First-principles data

formula  space group  functional  result
HfSiC2  P3m1  PBEsol  unit-cell volume 51.84 Å³; number of formula units Z 1
Ba3MgFe2O9  P-3m1  PET-OMat-S (machine-learned potential)  unit-cell volume (15 atoms) 199.7 Å³; volume per atom 13.31 Å³
BiCd2ScLaLi2SbAs2  P3m1, #156  r2SCAN  unit-cell volume (Z = 1) 251.8 Å³; volume per atom 25.18 Å³
SnZr6Sb  Amm2, #38  r2SCAN  unit-cell volume (16 atoms) 355.8 Å³; volume per atom 22.24 Å³
In2NSb  P3m1, #156  r2SCAN  unit-cell volume (12 atoms) 278.5 Å³; volume per atom 23.21 Å³
Mo2MnTe4  C2/m, #12  r2SCAN+rVV10  unit-cell volume 339.2 Å³; number of formula units Z 2
Cu3CsSSe  P3m1, #156  r2SCAN  unit-cell volume (Z = 1) 170.8 Å³
Ni2SbTe2  P63/mmc, #194  r2SCAN+rVV10  unit-cell volume (Z = 2) 208.5 Å³; volume per atom 20.85 Å³
CsBr3  R-3m, #166  HISS  unit-cell volume (hexagonal axes) 462.4 Å³; number of formula units Z 3
LaPbNaBr6  P3, #143  HSE06  unit-cell volume (9 atoms) 263.9 Å³
Cd5SSeTe3  R3m  Stillinger-Weber (force field)  unit-cell volume (hexagonal axes, 30 atoms) 921.7 Å³
Sn4Ir4CuZn  C2/m, #12  PBEsol  unit-cell volume (Z = 2) 354.1 Å³
Al4GaP3As2  R3m, #160  PET-OMAD-S (machine-learned potential)  unit-cell volume (hexagonal axes) 640.8 Å³; number of formula units Z 3
AlGa3P2As2  Cm, #8  PBE+D3(BJ)  unit-cell volume 348.8 Å³; number of atoms in the cell 16
Mo3PN4  P-42c, #112  r2SCAN+rVV10  unit-cell volume (Z = 2) 177.4 Å³; volume per atom 11.09 Å³
RuLiGe  R-3m, #166  r2SCAN  unit-cell volume (hexagonal axes) 301.1 Å³; number of formula units Z 6